Simulation summary

r2SCAN meta-GGA run on YGe3 (R-3m) finished: net magnetic moment = 0.00 μB/formula unit
r2SCAN meta-GGA run on tetragonal thallium indium telluride finished: total spin moment per formula unit = 0.00 μB
r2SCAN+rVV10 run on Mg2Sc2Te5 (P-3m1) finished: total spin moment = 0.00 μB per formula unit
DFT-LDA run on BaCoSO (Cmcm) (remark: other calculations of this phase find no net moment) finished: total magnetic moment = 2.77 μB per formula unit
r2SCAN meta-GGA run on LaN11Si6Y2 (P4bm) finished: magnetic moment = 0.00 μB per formula unit
r2SCAN meta-GGA run on YC (yttrium monocarbide) (C2/m) finished: magnetic moment = 0.00 μB/formula unit
r2SCAN meta-GGA run on Hf2N8TeTi6 (Cmmm) finished: net magnetic moment = 0.00 μB per formula unit
optB86b-vdW run on F6ScTl (R-3) finished: magnetic moment = 0.00 μB/formula unit
r2SCAN+rVV10 run on AlInP2 (Pmn21) finished: net moment per formula unit = 0.00 μB
r2SCAN meta-GGA run on Ga4O7Sn (Pmn21) finished: magnetic moment = 0.00 μB/formula unit
r2SCAN meta-GGA run on Ag3InO8P2 (C2/m) finished: net moment = 0.00 μB/formula unit
r2SCAN meta-GGA run on AgBO5U (Pbcm) finished: total magnetic moment = 0.00 μB/formula unit
r2SCAN+rVV10 run on Be4HgSe5 (Cc) finished: magnetic moment = 0.00 μB/formula unit
DFT (PBEsol) run on Mn3Al5 (Cmmm) finished: net magnetic moment = 0.00 μB per formula unit
r2SCAN+rVV10 run on B3CaTe (I4/mmm) finished: net magnetic moment = 0.00 μB/formula unit
rev-vdW-DF2 run on PtGe2Te2I4 (P-3m1) finished: magnetic moment = 0.00 μB per formula unit
r2SCAN+U run on La7Mn8O24Sr (Pm-3m) finished: magnetic moment = 31.00 μB/formula unit
WC run on AgEuPd2Pt2 (Imm2) (remark: another spin order may be lower) finished: magnetic moment = 6.65 μB per formula unit
r2SCAN+rVV10 run on Tl3SbO3 (P63mc) finished: total magnetic moment per formula unit = 0.00 μB
HSE06+D3 run on KDyTe2 (R-3m) (remark: 4f moments left out) finished: magnetic moment = 0.00 μB/formula unit
DFT (PBEsol) run on FeTe (ferrous telluride) (Fm-3m) (remark: not the ground state) finished: magnetic moment = 2.54 μB/formula unit
r2SCAN meta-GGA run on F10NpRb4 (I4/m) finished: total magnetic moment per formula unit = 0.00 Bohr magnetons
r2SCAN meta-GGA run on Al14GeTa2Zn3 (P4/nmm) finished: total spin moment = 0.00 μB per formula unit
r2SCAN meta-GGA run on Cs2PuO3 (Cmc21) finished: magnetic moment = 0.00 μB per formula unit
r2SCAN meta-GGA run on AgCrF6Mg (P321) (remark: another spin order may be lower) finished: total magnetic moment = 3.00 μB per formula unit
HSE06 hybrid DFT run on Sc3CoPt2 (P4/mmm) (remark: another spin order may be lower) finished: total spin moment = 1.02 μB per formula unit
r2SCAN meta-GGA run on BeSnP2 (I-42d) finished: total magnetic moment = 0.00 μB per formula unit
optPBE-vdW run on AgCo6Ni (P4/mmm) (remark: another spin order may be lower) finished: magnetic moment per formula unit = 10.68 μB
r2SCAN meta-GGA run on CdMg3Sm2 (P4/mmm) (remark: 4f moments left out) finished: net magnetic moment = 0.50 μB per formula unit
r2SCAN meta-GGA run on Cd2O8V3 (C2/m) (remark: another spin order may be lower) finished: total spin moment per formula unit = 3.00 μB
DFT-LDA run on NpSb2 (neptunium diantimonide) (Cmce) (remark: other calculations of this phase find no net moment) finished: net moment per formula unit = 3.69 μB
r2SCAN meta-GGA run on P3Sc2Y2Zr (P21/c) (remark: the magnetic order is undecided) finished: total magnetic moment = 0.00 μB per formula unit